First-principles data

[HSE06 with spin–orbit coupling] In0.0625Al0.25Ga0.6875N/GaN (substrate: GaN(0001)): conduction-band edge of GaN above that of In0.0625Al0.25Ga0.6875N = -0.107 eV, theoretical energy gap of In0.0625Al0.25Ga0.6875N = 3.473 eV, theoretical energy gap of GaN = 3.223 eV
[r²SCAN] TiMn2C [I4/mmm]: magnetization M = 0.00 μ_B/atom
[r²SCAN] epsilon-NbN: electronic density of states near the Fermi level (within about 0.2 eV) = 0.627 states/eV per atom
[r²SCAN] CsTaNiS3 [P21/m]: g(EF) = 0.081 per eV per atom